Calculated properties

Task: estimate the DFT (r2SCAN) result for PtAlO4 [I41md].
Answer: log moment slope with log volume 0.14 and hydrostatic bulk modulus 243 GPa

Task: estimate the DFT (r2SCAN) result for K2Pd2US4 [C2/m].
Answer: band centre from the Fermi level (filled shells, U 5f) -1.30 eV, electrons per atom (filled shells, S 3p) 4.6 and band centre from the Fermi level (filled shells, S 3p) -3.61 eV

Q: What does DFT (r2SCAN) give for PbSO4 [Pnma]?
A: The electron mass within layers is 1.2 m_e, the electron density of states mass is 3.1 m_e, the effective density of conduction states at 300 K is 1.4e+20 per cm³, the distance to the next conduction band is 0.00 eV, the hole mass is 2.3 m_e and the hole mass within layers is 2.4 m_e.

Task: estimate the r2SCAN+U and HSE06 result for K3CrO4 [Fmm2].
Answer: static dielectric constant 8.4

Q: What does DFT (r2SCAN) give for La2GaSi3 [Imm2]?
A: The permittivity at 633 nm (ε1) is -0.57 and the permittivity at 633 nm (ε2) is 17.

Q: What does r2SCAN+rVV10 give for Cs2Sc2USe6 [C2/m]?
A: The electrons per atom (filled shells, Cs 5p) is 6.0, the band centre from the valence band top (filled shells, Cs 5p) is -9.06 eV, the electrons per atom (filled shells, Sc 3d) is 1.6, the electrons per atom (filled shells, U 6d) is 2.4, the electrons per atom (filled shells, U 5f) is 2.9 and the band centre from the valence band top (filled shells, U 5f) is -0.63 eV.

Q: What does r2SCAN+rVV10 give for Tl2PdI4Br2 [C2/m]?
A: The nearest neighbours (Pd–Br) is 2.49 Å, the nearest neighbours (Pd–I) is 2.69 Å and the nearest neighbours (Tl–Br) is 3.34 Å.

Q: What does SevenNet-l3i5 (machine-learned potential) give for neutral antisite S on the Se sublattice (S_{Se}) in a sheet of SnSSe (24-atom supercell, referenced to the pure elements)?
A: The formation energy is -0.05 eV.